Calculated properties

compound, symmetry, functional, result
CsTi15AlSn4Bi4, P-6m2, r2SCAN+rVV10, unit-cell volume 554.8 Å³; number of atoms in the cell 25
Al3Ga2P4As, No. 44, PBEsol, cell volume 415.8 Å³; number of formula units Z 2